Calculations on Sc2Te3 (R-3) with r2SCAN+SOC yield a VB split-off energy of 0.96 eV, a magnitude of the valence-band spin splitting of 0.00 meV, a valence-band spin-splitting constant of 0.00 eV Å, a magnitude of the conduction-band spin splitting of 0.00 meV and a spin-splitting parameter α of the conduction band of 0.00 eV Å.
With r2SCAN+SOC, we obtain for Cu2In2Se3S (No. 5) a VB split-off energy of 0.073 eV, a magnitude of the valence-band spin splitting of 6 meV, a valence-band spin-splitting constant of 0.51 eV Å, a magnitude of the conduction-band spin splitting of 8 meV and a spin-splitting parameter α of the conduction band of 1.0 eV Å.
With r2SCAN+SOC, we obtain for MgZnSe2 (P3m1) a VB split-off energy of 0.37 eV, a magnitude of the valence-band spin splitting of 0.00 meV and a magnitude of the conduction-band spin splitting of 0.00 meV.
Calculations on LiAg3Br4 (No. 121) with r2SCAN+SOC yield a VB split-off energy of 0.14 eV, a magnitude of the valence-band spin splitting of 0.00 meV, a valence-band spin-splitting constant of 0.08 eV Å and a magnitude of the conduction-band spin splitting of 0.00 meV.